1. cubic SrS(100) on cubic GaAs(110): r2SCAN+rVV10 with HSE06 band edges VBO (SrS relative to GaAs) -1.27 eV, CBO (SrS relative to GaAs) 0.840 eV
2. Sr2RhCuO6, (100) film, about 10 Å thick, with S for the outermost O: DFT (PBEsol) work function φ 5.65 eV
3. hexagonal CrTa in P6<sub>3</sub>/mmc, #194: DFT (r2SCAN) Fermi-level density of states g(E<sub>F</sub>) in the presence of SOC 0.62 per eV per atom, binding energy per atom relative to free atoms (SOC included) 5.41 eV per atom
4. hexagonal AuLaSb in P6<sub>3</sub>/mmc, #194: r2SCAN+rVV10 bulk modulus B 74 GPa
5. orthorhombic PtY<sub>2</sub>Si in Amm2, #38: G0W0@r2SCAN G0W0 electron lifetime at 2 eV 4.8 fs, G0W0 electron inelastic mean free path at 2 eV 1.75 nm, G0W0 electron inelastic mean free path at 5 eV 0.5 nm, inelastic lifetime τ of 2 eV holes in the G0W0 approximation 2.8 fs, hole IMFP at 2 eV (G0W0) 1.0 nm
6. tetragonal NiTiZr in P4/nmm, #129: DFT (r2SCAN) ΔH<sub>f</sub> -0.30 eV per atom
7. tetragonal Sr<sub>3</sub>BN<sub>3</sub> in P4/mmm, #123, C<sub>N</sub>, site 2g at 0 0 0.34: r2SCAN with HSE06 band edges (0/1−) level relative to the valence band maximum 0.03 eV, (0/1−) level's depth below the conduction band minimum 1.30 eV
8. triclinic Ga<sub>3</sub>ZnON<sub>3</sub> in P1, #1: r2SCAN+rVV10 volume per atom 11.4 Å^3/atom
9. orthorhombic Ge<sub>3</sub>Se<sub>4</sub> in Pbam, #55: DFT (PBEsol) ΔH<sub>f</sub> -0.18 eV per atom
10. orthorhombic InAgCsF<sub>6</sub> in Imma, #74: DFT (r2SCAN) number of 5p electrons per cesium atom in filled states 6.0, occupied Cs 5p band center relative to the valence band maximum -6.27 eV, number of 4d electrons per silver atom in filled states 9.3, occupied Ag 4d band center relative to the valence band maximum -2.34 eV, number of 5s electrons per indium atom in filled states 0.4, occupied In 5s band center relative to the valence band maximum -5.66 eV
11. tetragonal Pd<sub>6</sub>CaSb in P4/mmm, #123, 121Sb Mössbauer spectrum: DFT (r2SCAN) Sb Mössbauer isomer shift with respect to InSb 0.41 mm/s, Sb quadrupole interaction eQV_zz 1.29 mm/s, main component V<sub>zz</sub> of the EFG tensor at Sb -2.94 ×10²¹ V/m², η of the EFG at Sb 0.00
12. body-centered tetragonal In(110) grown on cubic YB<sub>12</sub>(100): r2SCAN+rVV10 work per unit area to separate the interface into two free surfaces 2.15 J m⁻², shortest interfacial contact distance 2.37 Å, contact potential difference -1.02 eV